Simulation summary

formula & symmetry & system & method & remark & result & measured \\
\hline
trigonal BaRuIrO6 & P312, #149 & - & DFT (r2SCAN) & - & splitting between the top valence band and the next same-spin band 0.01 eV & - \\
orthorhombic Ag2BiInS4 & Pmn21, #31 & Si incorporated on the In sublattice (Si_In), 1-in-4 replacement & DFT (PBEsol) & - & substitutional energy -0.05 eV & - \\
II-Ni4Nb2O9 & - & (001) slab, half a layer of Ni termination above O, from the bulk band edges & r2SCAN+U & - & surface IP 4.76 eV & - \\
orthorhombic Ag5Au & Cmmm, #65 & - & DFT (r2SCAN) & - & average QTAIM atomic volume of Ag 16.8 Å³; average QTAIM atomic volume of Au 19.9 Å³ & - \\
NaB6C & Amm2 & +1% biaxial strain in the (001) plane & hybrid DFT (HSE06) & - & volume per atom 8.1 A^3/atom & - \\
ZnMn2F6 & P42/mnm & (001) surface, ending in ZnF2 over MnF2, from the bulk band edges & r2SCAN+U & - & surface IP 6.07 eV & - \\
monoclinic Ag2Zn2InGa & Pm, #6 & - & MACE-MPA-0 (machine-learned potential) & doubtful: it relaxed to a cell whose proportions differ from the given one's by over 8% & B_0 60 GPa & - \\
monoclinic Sr2FeAl3O8 & P21, #4 & 300 K & r2SCAN+U & - & 100 × F_cubic/F_harmonic at classical thermal displacements 16; 4ph percentage of the scattering rate of heat-carrying modes 11; tunnelling contribution as a percentage of thermal conductivity 22 & - \\
Rb2GeOSe2 & C2/m & - & r2SCAN+rVV10 & - & average QTAIM atomic volume of Rb 29.8 Å³; average QTAIM atomic volume of Ge 12.9 Å³; average QTAIM atomic volume of O 20.4 Å³; average QTAIM atomic volume of Se 43.0 Å³ & - \\
monoclinic lanthanum oxyorthosilicate & C2/c, #15 & O vacancy defect (Vac_O), at (0.02, 0.09, 0.89), Wyckoff 8f & r2SCAN with HSE06 band edges & further charges may be stable & E_ZPL (hole capture, initial charge +1) 3.84 eV; E_rel (h⁺ capture at q = +1) 1.11 eV; avg. phonon energy (h⁺ capture at q = +1) 46 meV; classical hole capture barrier (q = +1) 1.66 eV; PL peak position for radiative hole capture by the +1 charge state 2.72 eV; 300 K emission peak width (FWHM) for capture of a VBM hole by the +1 charge state 0.63 eV & - \\
SrHfO3 & P4mm & - & DFT (r2SCAN) & - & modulus of elasticity in shear 96.0 GPa; Young's modulus of elasticity 242 GPa; Poisson coefficient 0.26; ρ_calc 7.47 g cm⁻³; B 168 GPa; A^U 0.35 & SrHfO3 (orthorhombic perovskite, Pnma): shear modulus = 87.9 GPa (ceramic, 298 K, 91% dense, ultrasonic pulse-echo), density = 7.6 g/cm³; SrHfO3 (perovskite, Pnma): Young's modulus = 220 GPa (polycrystal, 91% dense) \\
Fe3Pt2PdNi6 & Pmm2 & at 5 GPa & hybrid DFT (HSE06) & - & net magnetic moment μ 1.37 μ_B/atom & - \\